{"formula": "SrGeSeO6", "sg": "P312", "xc": "r²SCAN", "CV at 50 K [J/(mol K)]": 21.6, "CV at 100 K [J/(mol K)]": 58.5, "CV at 200 K [J/(mol K)]": 119.7, "CV at 298 K [J/(mol K)]": 158.4, "CV at 600 K [J/(mol K)]": 203.4, "CV at 1000 K [J/(mol K)]": 216.0}